At the PBEsol+DMFT level, NbW3S3Se5 (P3m1) shows a γel of 7.92 mJ/(mol K²).

According to PBEsol+DMFT, NiPTe (P3m1, trigonal) has a γel of 2.985 mJ/(mol K²).

At the r²SCAN level, Co4RhGa5 (P4/mmm, tetragonal) shows a distance to the convex hull of 4 meV atom⁻¹, a cohesion energy of 4.15 eV atom⁻¹, a density of states at the Fermi level of 0.27 per eV per atom, a bare electronic specific heat coefficient γ of 6.5 mJ/(mol K²) and a ρ of 9.48 g cm⁻³.

According to PBEsol+DMFT, a Ni3Sb(111) slab (Pm-3m, cubic) (6.4 Å film) has a γel of 7.476 mJ/(mol K²).

At the PBEsol+DMFT level, PtPdAgIn (Pmmm, orthorhombic) shows a γel of 2.116 mJ/(mol K²).

According to PBEsol+DMFT, Cr3Fe (Cmcm, orthorhombic) (-2.4% biaxial strain in the (001) plane) has a γel of 43.80 mJ/(mol K²).

According to r²SCAN, ordered In0.5Ga0.25Al0.25Sb (P-4m2, tetragonal) has a softest optical mode frequency at q = 0 (negative if unstable) of 40.01 cm-1, a coefficient of linear expansion at 300 K averaged over the three principal axes of 5.965 ppm/K, an average Grüneisen parameter at 300 K of 0.710, a Cp (300 K) of 47.66 J/(mol K) and a 298.15 K entropy of 78.66 J/(mol K).

At the PBEsol+DMFT level, rhombohedral PrNiO3 shows a γel of 12.955 mJ/(mol K²).

At the r²SCAN+rVV10, harmonic level, Sb2Se2S (R-3m, rhombohedral) (element: Sb) shows an upper-to-lower edge frequency ratio of the lowest phonon band gap (r2SCAN, 1 if no gap) of 1, a zero-point energy (ZPE) calculated with r2SCAN of 21.8 meV atom⁻¹, a vibrational entropy S_vib at 298 K (r2SCAN) of 215.0 J/(mol K), a r2SCAN Sb-projected mean phonon frequency ⟨ω⟩ of 94 cm-1, a ⟨F⟩_Sb (r²SCAN) of 84 N/m and an RMS displacement of Sb along one axis at 0 K (r2SCAN) of 0.0456 Å.

According to r²SCAN, MnFe8 (I4/mmm) has a distance to the convex hull of 47 meV atom⁻¹, a cohesion energy of 4.46 eV atom⁻¹, a density of states at the Fermi level of 0.70 per eV per atom, a bare electronic specific heat coefficient γ of 14.94 mJ/(mol K²) and a ρ of 7.79 g cm⁻³.

According to PBEsol, M'-type lutetium orthotantalate (LuTaO4) has a softest optical mode frequency at q = 0 (negative if unstable) of 100.0 cm-1, a coefficient of linear expansion at 300 K averaged over the three principal axes of 9.246 ppm/K, an average Grüneisen parameter at 300 K of 1.435, a Cp (300 K) of 115.62 J/(mol K) and a 298.15 K entropy of 122.04 J/(mol K).

At the r²SCAN level, AgAlGeS4 (I-4, tetragonal) shows a vibrational entropy at 50 K of 28.7 J/(mol K), a vibrational entropy at 100 K of 73.5 J/(mol K), a vibrational entropy at 200 K of 150.5 J/(mol K), a vibrational entropy at 298 K of 208.6 J/(mol K), a vibrational entropy at 600 K of 322.0 J/(mol K) and a vibrational entropy at 1000 K of 408.8 J/(mol K).

According to r²SCAN, AlB2-type MgB2 (P6/mmm) has a distance to the convex hull of 0.0 meV atom⁻¹, a cohesion energy of 4.88 eV atom⁻¹, a density of states at the Fermi level of 0.22 per eV per atom, a bare electronic specific heat coefficient γ of 1.53 mJ/(mol K²) and a ρ of 2.66 g cm⁻³. As measured, it has a cohesive energy of 323.3 kcal/mol, or 4.673 eV per atom (derived from the formation enthalpy), a Sommerfeld coefficient of 2.601 mJ/(mol K²) (normal state, from fields 0-9 T, specific heat) and a density of 2.63 g/cm³ (X-ray density).

At the a learned potential, harmonic, at constant volume, without any electrons' part, on a structure that the potential relaxed and DFT didn't level, Zn2Ge3O8 (P4332, cubic) shows a harmonic phonon heat capacity at 298 K calculated with a machine-learned potential of 228 J/(mol K).

At the r²SCAN level, YAlIrO6 (P-31c) shows a molar heat capacity at constant volume at 50 K of 20.7 J/(mol K), a molar heat capacity at constant volume at 100 K of 57.6 J/(mol K), a molar heat capacity at constant volume at 200 K of 122.4 J/(mol K), a molar heat capacity at constant volume at 298 K of 162.9 J/(mol K), a molar heat capacity at constant volume at 600 K of 205.2 J/(mol K) and a molar heat capacity at constant volume at 1000 K of 216.9 J/(mol K).

According to r²SCAN, harmonic, K2O (dipotassium monoxide) (Pnma, orthorhombic) has an upper-to-lower edge frequency ratio of the lowest phonon band gap (r2SCAN, 1 if no gap) of 1, a zero-point energy (ZPE) calculated with r2SCAN of 30.6 meV atom⁻¹ and a vibrational entropy S_vib at 298 K (r2SCAN) of 103.8 J/(mol K). Measurements on K2O (cubic, Fm-3m) find a standard entropy of 94 J/(mol K).